Simulation summary

AuNpI₆ (space group C2/m) was studied in r²SCAN+rVV10, where its density of electronic states at ε_F equals 0.24 per eV per atom.